Simulation summary

Formula & Space group & Theory & Remark & Result \\
\hline
P4132 Ta3Al2C(100) on C2/c LaNbO4(110) & - & r2SCAN+rVV10 with HSE06 band edges & this method failed a lab check: a barrier's change between two metals on one substrate & electron barrier 0.94 eV; hole barrier 4.33 eV \\
PtPd$_{2}$Ni$_{4}$ & Cmmm & r²SCAN & - & unscreened plasma energy of free electrons 5.95 eV; least unscreened plasma energy over polarisations 4.81 eV; plasmonic quality −ε1/ε2 at 633 nm 0.86; sunlight absorbed by an opaque piece 26 %; daylight through a 10 nm film 24 %; width of hyperbolic range 0.00 eV \\